At the r²SCAN level, alpha-vanadium oxysulfate shows a cell volume V (Z = 2) of 154.6 Å³. According to r²SCAN, Ba8In2Pt in C2/m has a unit cell volume (Z = 2) of 1138 Å³. According to HSE06, Al8Bi3P5 in Pm has a cell volume of 385.8 Å³, a number of atoms in the cell of 16 and a volume per atom of 24.11 Å³. At the PET-OMat-S (machine-learned potential) level, Cd2OS in P-4m2 shows a unit cell volume (Z = 1) of 84.65 Å³. At the r²SCAN level, Hf3MgMo in P2_13 shows a cell volume V (Z = 4) of 405.0 Å³ and a volume per atom of 20.25 Å³. At the MACE-MPA-0 (machine-learned potential) level, BaNi4Pt4Sr3 in Pmm2 shows a volume of the conventional unit cell of 230.0 Å³ and a number of atoms in the cell of 12. At the PBEsol level, CNZr2 in P4mm shows a volume of the unit cell (Z = 3) of 147.2 Å³. According to SCAN+rVV10, BiSe2 in P-1 has a volume of the unit cell (6 atoms) of 178.1 Å³. At the r2SCAN+rVV10 level, Ge2Li8Se7Te in Pmn2_1 shows a volume of the unit cell of 830.2 Å³ and a number of atoms in the cell of 36. At the PBEsol level, Si2TaY in Pmc2_1 shows a unit-cell volume (8 atoms) of 139.6 Å³. At the SevenNet-l3i5+D3(BJ) (machine-learned potential) level, Li2TeSeO6F2 in Cm shows a conventional cell volume of 337.9 Å³, a number of atoms in the cell of 24 and a volume per atom of 14.08 Å³. According to r²SCAN, niobia (Nb2O5) in I4mm has a cell volume (Z = 16) of 1593 Å³.